Within r2SCAN, MoAu<sub>4</sub>O<sub>4</sub> [P2/c] is found to have a conventional cell volume (Z = 2) of 268.4 Å³.
HgCd4Te5 [R3m] was studied in r2SCAN+rVV10, where its volume of the unit cell (hexagonal axes) equals 1039 Å³ and its number of formula units Z equals 3.
LiGaSi2O6 [Aea2] was studied in r2SCAN, where its cell volume V equals 520.0 Å³ and its number of formula units Z equals 4.
rocksalt potassium bromide was studied in r2SCAN, where its unit-cell volume (Z = 4) equals 288.8 Å³.